First-principles data

Task: estimate the r2SCAN, harmonic result for Ag<sub>4</sub>SiO<sub>4</sub> (silver orthosilicate) (P4<sub>2</sub>/n).
Answer: ratio of the lowest phonon gap's upper edge to its lower (1 if there is no gap) by r2SCAN 1.15, zero-point energy by r2SCAN 58.4 meV per atom and vibrational entropy at 298 K by r2SCAN 267.3 J/(mol K)

Q: What does DFT (r2SCAN) give for Sn<sub>6</sub>AuPt (C2/m)?
A: The energy above hull is 60 meV/atom, the cohesive energy is 3.72 eV/atom, the states at Fermi level is 0.50 per eV per atom, the unenhanced Sommerfeld coefficient is 9.44 mJ/(mol K²), the density is 8.44 g/cm³ and the formation energy with spin-orbit coupling is -0.145 eV/atom.

Q: What does DFT (r2SCAN) give for IrYbGe (Pnma)?
A: The energy above hull is 0.0 meV/atom, the cohesive energy is 5.22 eV/atom, the states at Fermi level is 1.57 per eV per atom, the unenhanced Sommerfeld coefficient is 11.13 mJ/(mol K²), the density is 13.21 g/cm³ and the formation energy with spin-orbit coupling is -0.895 eV/atom.

Task: estimate the PBEsol+DMFT result for Cu<sub>5</sub>PtCo (R3m).
Answer: electronic heat capacity coefficient γ 46.564 mJ/(mol K²)

Q: What does DFT (r2SCAN) give for Pt<sub>2</sub>Mo (Cmcm)?
A: The energy above hull is 16 meV/atom, the cohesive energy is 6.04 eV/atom, the states at Fermi level is 0.46 per eV per atom, the unenhanced Sommerfeld coefficient is 3.24 mJ/(mol K²), the density is 17.74 g/cm³ and the formation energy with spin-orbit coupling is -0.356 eV/atom.

Task: estimate the r2SCAN+rVV10 result for ScCuKSe<sub>3</sub> (P2<sub>1</sub>/m).
Answer: energy above hull 30 meV/atom, cohesive energy 4.19 eV/atom, states at Fermi level 0.45 per eV per atom, unenhanced Sommerfeld coefficient 6.30 mJ/(mol K²) and density 4.31 g/cm³

Q: What does DFT (r2SCAN) give for AlGaAg<sub>2</sub>S<sub>4</sub> (I-4)?
A: The isochoric heat capacity (50 K) is 60.0 J/(mol K), the isochoric heat capacity (100 K) is 107.2 J/(mol K), the isochoric heat capacity (200 K) is 159.2 J/(mol K), the isochoric heat capacity (298 K) is 178.4 J/(mol K), the isochoric heat capacity (600 K) is 193.6 J/(mol K) and the isochoric heat capacity (1000 K) is 197.6 J/(mol K).

Task: estimate the DFT (r2SCAN) result for IrCa<sub>7</sub>N<sub>6</sub> (Ibam).
Answer: vibrational entropy (50 K) 17 J/(mol K), vibrational entropy (100 K) 74 J/(mol K), vibrational entropy (200 K) 207 J/(mol K), vibrational entropy (298 K) 315 J/(mol K), vibrational entropy (600 K) 536 J/(mol K) and vibrational entropy (1000 K) 708 J/(mol K)

Task: estimate the DFT (r2SCAN) result for AuCuRhY (Pmmm).
Answer: energy above hull 81 meV/atom, cohesive energy 4.77 eV/atom, states at Fermi level 0.11 per eV per atom, unenhanced Sommerfeld coefficient 1.04 mJ/(mol K²), density 11.12 g/cm³ and formation energy with spin-orbit coupling -0.566 eV/atom

Q: What does PBEsol+DMFT give for Y3NiGa3Si2 (P-62m)?
A: The electronic heat capacity coefficient γ is 8.991 mJ/(mol K²).

Q: What does r2SCAN+rVV10 give for La<sub>4</sub>CTe<sub>2</sub>S (P2/m)?
A: The energy above hull is 26 meV/atom, the cohesive energy is 5.69 eV/atom, the states at Fermi level is 0.37 per eV per atom, the unenhanced Sommerfeld coefficient is 7.04 mJ/(mol K²), the density is 6.30 g/cm³ and the formation energy with spin-orbit coupling is -1.596 eV/atom.

Q: What does DFT (r2SCAN) give for LaNi2Si2 (I4/mmm)?
A: The isochoric heat capacity (50 K) is 30.0 J/(mol K), the isochoric heat capacity (100 K) is 69.0 J/(mol K), the isochoric heat capacity (200 K) is 103.5 J/(mol K), the isochoric heat capacity (298 K) is 114.0 J/(mol K), the isochoric heat capacity (600 K) is 122.0 J/(mol K) and the isochoric heat capacity (1000 K) is 123.5 J/(mol K).

Q: What does r2SCAN+rVV10 give for Bi<sub>3</sub>La<sub>8</sub>Te<sub>4</sub>Se (R-3m)?
A: The energy above hull is 17 meV/atom, the cohesive energy is 5.08 eV/atom, the states at Fermi level is 0.45 per eV per atom, the unenhanced Sommerfeld coefficient is 16.8 mJ/(mol K²), the density is 7.10 g/cm³ and the formation energy with spin-orbit coupling is -1.687 eV/atom.

Q: What does DFT (r2SCAN) give for Mn3TiS6 (R3)?
A: The vibrational entropy (50 K) is 20 J/(mol K), the vibrational entropy (100 K) is 81 J/(mol K), the vibrational entropy (200 K) is 202 J/(mol K), the vibrational entropy (298 K) is 290 J/(mol K), the vibrational entropy (600 K) is 456 J/(mol K) and the vibrational entropy (1000 K) is 582 J/(mol K).

Q: What does r2SCAN+U give for V<sub>3</sub>Cu<sub>2</sub>Ca<sub>3</sub>O<sub>12</sub> (Fddd)?
A: The energy above hull is 10 meV/atom, the states at Fermi level is 0.20 per eV per atom, the unenhanced Sommerfeld coefficient is 9.4 mJ/(mol K²) and the density is 4.12 g/cm³.

Task: estimate the DFT (r2SCAN) result for CuZr<sub>4</sub>C<sub>2</sub>N (R-3m).
Answer: energy above hull 90 meV/atom, cohesive energy 6.84 eV/atom, states at Fermi level 0.50 per eV per atom, unenhanced Sommerfeld coefficient 9.44 mJ/(mol K²) and density 6.82 g/cm³